Calculated properties

| Compound | Symmetry | Theory | Result |
|---|---|---|---|
| AgTaSe2 | P63mc, No. 186 | r²SCAN+rVV10 | cell volume (8 atoms) 161.7 Å³ |
| In2SiSTe2 | P3m1 | optPBE-vdW | cell volume 166.9 Å³; number of formula units Z 1; volume per atom 27.82 Å³ |
| Nb3V3Pt2 | R32 | DFT (PBEsol) | cell volume (hexagonal axes) 365.4 Å³; number of atoms in the cell 24; volume per atom 15.22 Å³ |
| RbAsSe2 | Pbcm | r²SCAN+rVV10 | cell volume (Z = 4) 497.3 Å³ |
| cubic ZnTe | - | r2SCAN meta-GGA | cell volume (Z = 4) 228.6 Å³ |
| SiAsS3 | C2/m, No. 12 | vdW-DF-cx | cell volume (Z = 4) 443.4 Å³; volume per atom 22.17 Å³ |
| ordered Sc0.5In0.5N | C2/c, No. 15 | DFT (PBE) | cell volume 394.0 Å³; number of atoms in the cell 32 |
| BPS3O | P1 | MACE-MPA-0 (machine-learned potential) | cell volume 105.3 Å³; number of atoms in the cell 6 |
| ordered Ba0.5Ca0.5Au | Fm-3m, No. 225 | DFT-LDA | cell volume (16 atoms) 411.6 Å³; volume per atom 25.73 Å³ |
| CaWF6 | P312, No. 149 | SCAN+rVV10 | cell volume 117.0 Å³; number of formula units Z 1 |
| CsMgCd | I-42m, No. 121 | r2SCAN meta-GGA | cell volume 1003 Å³; number of formula units Z 8 |
| Li2MgCl4 | P4122, No. 91 | r²SCAN+rVV10 | cell volume 554.7 Å³; number of atoms in the cell 28 |
| Ti2NbP | Cmcm | N12 | cell volume (16 atoms) 238.9 Å³ |
| ordered Ba0.25Sr0.75S | Pm-3m, No. 221 | DFT (PBE) | cell volume 235.7 Å³; number of atoms in the cell 8 |
| Y5CoAg2 | Pbam, No. 55 | r2SCAN meta-GGA | cell volume (Z = 2) 415.8 Å³ |
| WSb2O6 | Pc | HSE06 hybrid DFT | cell volume 260.5 Å³; number of formula units Z 2 |